At the hybrid DFT (HSE06) level, Ge on Ga's site next to interstitial H in wurtzite GaN [P63mc] shows a μ_spin(q = +2) of 0 μB and a μ_spin(q = 0) of 0 μB.

At the r2SCAN+DMFT at 600 K level, tetragonal MnNNb [P4/nmm] (double counting: following, bands: r2scan, kelvin: 600) shows a magnetic-ion PDOS normalized to the total DOS at the poorer DMFT gap edge (0 when the gap is absent or determined by a wide band) of 0.00 %.

At the DFT (r2SCAN) level, tetragonal InNTi₂Zr [P4/mmm] shows an absorptive part of the interband relative permittivity at 3 eV of 14 and an absorptive part of the interband relative permittivity at 5 eV of 6.8.

At the r2SCAN+rVV10 level, rhombohedral K₃NaO₆Sn₄ [R3] shows a magnetic moment per atom of 0.00 μB/atom.